hybrid DFT (HSE06) predicts that Cu3CoF8 [P1, No. 1] has a calculated E_g of 2.89 eV.

r²SCAN+D3(BJ) predicts that SrZnC2O6 [R-3, No. 148] (+1.5% biaxial strain in the (10-10) plane) has a frequency of the lowest Γ-point optical mode (negative values denote imaginary frequencies) of 81.83 1/cm, a mean high-frequency relative permittivity of 2.837 and a long-wavelength index of refraction (isotropic average) of 1.685.

r²SCAN+rVV10 gives RbLiYCl5 [C2/c, No. 15] a V/N of 29.1 Å3/atom.

DFT (r2SCAN) gives CsAlTe2 [C2/c, No. 15] a magnetization M of 0.00 μ_B/atom.